Simulation summary

| crystal | space group | method | remark | result |
|---|---|---|---|---|
| Rh3GaC | Pm-3m | r2SCAN | - | conventional cell volume 64.67 Å³; number of atoms in the cell 5; volume per atom 12.93 Å³ |
| Ga4PBi2Sb | P-42m | LDA | - | cell volume V (8 atoms) 218.1 Å³ |
| LaYTi2O6 | Fm-3m | MACE-MPA-0 (machine-learned potential) | - | unit-cell volume (Z = 4) 484.9 Å³ |
| hexagonal Ti$_{6}$SnSb$_{2}$ | P-62m | SevenNet-l3i5 (machine-learned potential) | doubtful: it relaxed to a cell whose proportions differ from the given one's by over 8% | unit cell volume (Z = 1) 169.4 Å³; volume per atom 18.82 Å³ |